Computed values

Calculations on the β-Ga2O3/β-In0.25Al0.75GaO3 interface, strained to β-Al1.25In0.5Ga0.25O3 (−201) with a dielectric-dependent hybrid+SOC (remark: this method failed a lab check: barrier for holes) yield a hole barrier from the first layer into the second of -0.082 eV.

With r²SCAN, we obtain for CaRuO4 [#60] a mean on site force constant (Ca) of 108 N/m, a mean on site force constant (Ru) of 643 N/m and a mean on site force constant (O) of 217 N/m.

With r²SCAN, we obtain for NbV8Mo3 [#156] an absorption of a small sphere in water (400 to 700 nm) of 8.9 μm²/μm³ and an absorption of a small sphere in water (700 to 1350 nm) of 2.8 μm²/μm³.

Calculations on CaAuAl [#62] with r²SCAN yield an electron phonon coupling lambda of 0.27, a three lowest branches share of lambda of 24 %, a superconducting temperature of 0.00 K, a superconducting temperature anisotropic of 0.00 K, a Sommerfeld coefficient with phonon enhancement of 3.0 mJ/(K² mol of formula units) and a states of both spins at Fermi level of 0.33 per eV per atom.

Calculations on MnIn2AlS6 [C2/c] with r²SCAN yield an energy above hull of 84 meV/atom, a cohesive energy of 3.79 eV/atom and a density of 3.94 g/cm³.

With r²SCAN, we obtain for CaGe(BO3)2 [#148] (at 300 kelvin) a lattice thermal conductivity of 13 W/(m K), an isotopically pure lattice thermal conductivity of 13 W/(m K), a lattice thermal conductivity in 100 nm grains of 8.3 W/(m K), a lattice thermal diffusivity of 5.2 mm²/s, an isochoric heat capacity of 2.53 MJ/(m³ K) and a heat capacity weighted anharmonic linewidth percent of frequency of 1.1.

With r²SCAN+rVV10, we obtain for BaLaO [#129] a density of 4.21 g/cm³.

With r²SCAN+rVV10, we obtain for a-GeTeSe (atomic ratio Ge:Te:Se = 34:15:51) (remark: a learned potential made the glass) a density of 4.553 g/cm³, a Young's modulus of 18.985 GPa, a mean coordination of 2.683, a mean bond length of 2.449 Å and a formation energy of -0.138 eV/atom.

With r²SCAN+rVV10 with HSE06 band edges, we obtain for cubic lanthanum monoselenide (100)/cubic zirconia (111) (remark: this method failed a lab check: a barrier's change between two metals on one substrate) an electron barrier of 0.23 eV and a hole barrier of 4.77 eV.

With r²SCAN shifted to the HSE06 gap, we obtain for Sr2ErBiO6 [#14] a refractive index at long wavelengths of 1.98, an electronic permittivity of 3.93, a refractive index at 589 nm of 2.04, a birefringence at long wavelengths of 0.012, a birefringence at 589 nm of 0.013 and a Abbe number of 24.

With r²SCAN, we obtain for CsGeSeS2 [#1] (remark: doubtful) a hole mass (harmonic mean over directions) of 2.305 m_e.

Calculations on Fe2Ga [Cmmm] with r²SCAN yield a volume of 12.5 Å³ per atom.

With HSE06+SOC, we obtain for the Ga0.625In0.375As/In0.4375Ga0.5625As0.75Sb0.25 interface, strained to InP (001) an electron barrier from the first layer into the second of 0.101 eV, a hole barrier from the first layer into the second of -0.266 eV, a calculated first layer's gap of 0.602 eV and a calculated second layer's gap of 0.437 eV.

Calculations on BaSrBiI [#160] (temperature: 900, bands: hse06, carriers: electrons, doping: 19) with perturbation theory (r²SCAN) yield an electronic permittivity, as AMSET was given it of 6.4.

With rVV10, we obtain for MgVI4 [R-3m] (+3.6% uniaxial strain along [11-20]) a largest spin moment on one atom of 2.783 μB, an energy relative to the unstrained cell of 5.797 meV/atom and a uniaxial stress, positive in tension of 1.508 GPa.

Calculations on cubic platinum (111)/cubic potassium bromide (100) with r²SCAN+rVV10 with HSE06 band edges (remark: this method failed a lab check: a barrier's change between two metals on one substrate) yield an electron barrier of 2.73 eV and a hole barrier of 2.78 eV.

Calculations on zinc gallate spinel (+3% axial strain in the [110] direction) with HSE yield a lowest optical phonon at the zone centre (negative if imaginary) of 126.9 cm⁻¹.

With r²SCAN+rVV10, we obtain for α-diselenium dibromide an electron mass (along c) of 1.0 m_e, an electron mass (along b) of 1.7 m_e and an electron mass (along a) of 4.2 m_e.

Calculations on Sr2Ni3 [#64] with r²SCAN yield a volume of 20.0 Å³ per atom.

Calculations on Ca2MgMoO6 [#14] with r²SCAN shifted to the HSE06 gap yield a refractive index at long wavelengths of 2.17, an electronic permittivity of 4.72, a refractive index at 589 nm of 2.27, a birefringence at long wavelengths of 0.024, a birefringence at 589 nm of 0.029 and a Abbe number of 16.

With r²SCAN, we obtain for In3Sn [#123] a permittivity at 633 nm (ε1) of -40 and a permittivity at 633 nm (ε2) of 20.

Calculations on negative charge carriers (e⁻) in WMoS4 [#38] with HSE06+SOC yield a Seebeck coefficient at 300 K (doping 1e+18 per cm³) of -578 μV/K, a Seebeck coefficient at 300 K (doping 1e+19 per cm³) of -383 μV/K, a Seebeck coefficient at 300 K (doping 1e+20 per cm³) of -204 μV/K and a Seebeck coefficient at 300 K (doping 1e+21 per cm³) of -65 μV/K.

With r²SCAN+SOC, we obtain for BaY3F11 [#2] a valence spin splitting of 0.00 meV, a valence spin splitting coefficient α of 0.00 eV Å, a conduction spin splitting of 0.00 meV and a conduction spin splitting coefficient α of 0.00 eV Å.

With Boltzmann equation in r²SCAN, we obtain for KSnSb [#186] a share of the lattice thermal conductivity that is tunnelling between modes at 300 K by the Boltzmann equation in r2SCAN of 2.73 %, a ratio of the best direction's lattice thermal conductivity to the worst's at 300 K by the Boltzmann equation in r2SCAN of 1.96, a lattice thermal conductivity in its worst direction at 300 K by the Boltzmann equation in r2SCAN of 1.36 W/(m K), a mean width of the phonons, as a share of their frequency, at 300 K by the Boltzmann equation in r2SCAN of 2.23 % and a mean lattice thermal conductivity at 300 K by the Boltzmann equation in r2SCAN of 2.23 W/(m K).

Calculations on Sr2ScF7 [#14] with r²SCAN yield a vibrational free energy (50 K) of 47 meV/atom, a vibrational free energy (100 K) of 45 meV/atom, a vibrational free energy (200 K) of 33 meV/atom, a vibrational free energy (298 K) of 11 meV/atom, a vibrational free energy (600 K) of -95 meV/atom and a vibrational free energy (1000 K) of -293 meV/atom.

With r²SCAN+rVV10, we obtain for cubic vanadium (100)/orthorhombic zirconium disilicide (021) a work of separation of 4.02 J/m², a shortest distance across of 2.31 Å and a contact potential of -1.13 eV.

With HSE, we obtain for Mo on Sn's site in rutile SnO2 [P42/mnm] (remark: further charges may be stable) a zero phonon line (electron capture at charge +2) of 1.70 eV, a relaxation energy (electron capture at charge +2) of 0.83 eV, a mean phonon energy (electron capture at charge +2) of 80 meV, a lower bound on the Huang Rhys factor (electron capture at charge +2) of 10.3, a classical barrier to nonradiative capture (electron capture at charge +2) of 0.23 eV and an emission peak if radiative (electron capture at charge +2) of 0.87 eV.

Calculations on a-GeSiS (atomic ratio Ge:Si:S = 37:24:39) with r²SCAN with HSE06's shift (remark: a learned potential made the glass) yield a refractive index at 1550 nm of 3.223.

Calculations on a random alloy of MgTe0.75Se0.25 [P63mc] with HSE yield a calculated band gap with spin-orbit coupling of 2.93 eV, a calculated gap bowing of 1.57 eV and a bowing with spin-orbit coupling of 1.64 eV.

Calculations on YZnP [P-6m2] with GGA-PBEsol yield a volume of 17.8 Å³ per atom.

Calculations on Sm2Pd2Pb [#127] with r²SCAN yield a resistivity times mean free path along worst axis of 20.7 ×10⁻¹⁶ Ω m².

Calculations on SrMgFe(PO4)2 [#2] with r²SCAN+U and HSE06 yield a highest polar longitudinal frequency of 1170 cm-1.